Calculated properties

Formula	Space group	Method	Remark	ΔH_mix relative to SrCa5Se6 (C2/m) and SrCd5Se6 (C2/m) [meV per atom]
CdCa4SrSe6	C2/m, No. 12	r²SCAN	doubtful: the cell and its end members may not have kept one structure	15.24